Simulation summary

Calculations on Ba6RhPtAg2 (space group P21/c) with r2SCAN yield an average volume per atom of 40 Å^3/atom.
Calculations on K2MnU2Te6 (space group C2/m) with r2SCAN+rVV10 yield a NN Mn–Te separation of 2.95 Å, a NN U–Te separation of 3.05 Å and a NN K–Te separation of 3.48 Å.